formula, symmetry, case, functional, remark, result, experimental value
InNb6Te8, P-6, -, DFT-r2SCAN, -, interband ε2 (3 eV) 14; interband ε2 (5 eV) 12, -
Al7 N8 Y1, Cm, Y-site Mg (Mg_{Y}), r2SCAN with HSE06 band edges, "further charges may be stable; Its formation energy is below zero at every Fermi level, so either the crystal takes up this defect in bulk, or a competing phase that would limit it isn't listed", unpaired electrons (charge 0) 1; unpaired electrons (charge -1) 0.00, -
Ho1 Mo2 O9 Sb1, C2/c, -, r2SCAN shifted to the HSE06 gap, 4f levels left out, onset of direct absorption at 1 per μm 4.33 eV; calculated onset above band gap 0.12 eV; onset of direct absorption at 10 per μm 4.56 eV; direct absorption at 589 nm 0.00 per μm; efficiency of an ideal solar cell 0.5 μm thick by direct absorption 0.0 %, -
C2 N1 Se3 Y6, C2/m, -, DFT-r2SCAN, -, plasma frequency 3.15 eV; rms Fermi velocity 6.34 ×10⁵ m/s; resistivity times mean free path 31.9 ×10⁻¹⁶ Ω m²; lowest plasma frequency 2.75 eV; highest plasma frequency 3.37 eV; resistivity times mean free path along best axis 28.5 ×10⁻¹⁶ Ω m², -
KPuO4, C2/c, -, DFT-r2SCAN, -, electron mass (along c) 2.9 m_e; electron mass (along b) 3.2 m_e, -
Mn1 Ni1 Rh1 Sn1, I-4m2, -, r2SCAN+SOC, -, spin magnetisation 0.95 T, "Mn1 Ni1 Rh1 Sn1 (L2_1 Heusler, Fm-3m): saturation moment per atom 1.01 μB"
Ir1 Si1 Sr2, Amm2, -, DFT-r2SCAN, -, nearest neighbours (Ir–Si) 2.32 Å; nearest neighbours (Sr–Si) 3.17 Å; nearest neighbours (Sr–Ir) 3.18 Å, -
CaScNi2Ga, Imm2, -, DFT-r2SCAN, -, resistivity times mean free path along worst axis 24.8 ×10⁻¹⁶ Ω m², -
Zr3Ge(110)/MgPd(110), -, -, r2SCAN+rVV10, -, work of separation 2.98 J/m²; shortest distance across 2.65 Å; contact potential -0.440 eV, -
Al2 Ga5, C2/c, -, DFT-r2SCAN, -, permittivity at 633 nm (ε1) -37; permittivity at 633 nm (ε2) 33, -
Na3 Sb1 Tb2 Te6, C2/m, -, r2SCAN+rVV10, -, formation energy -1.22 eV per atom, -
Mg6 Ni1 O8(100), Fm-3m, "Mg2NiO4 termination above O, from the bulk band edges", r2SCAN+U, -, surface ionization energy 6.32 eV, -